First-principles data

Formula; Symmetry; Functional; Remark; Result
Pd3Sn on BAs(001); -; r2SCAN with HSE06 band edges; this method failed its lab check; "n-type barrier height 1.48 eV; p-type barrier height 0.28 eV"
MgCd4STe4; I-4m2; SevenNet-l3i5 (machine-learned potential); -; "C44 17.26 GPa; νH 0.350; polycrystalline longitudinal elastic wave velocity vl 3.283 km s⁻¹; S-wave velocity of the polycrystalline material 1.575 km s⁻¹; elastic Debye temperature θD 163.2 K"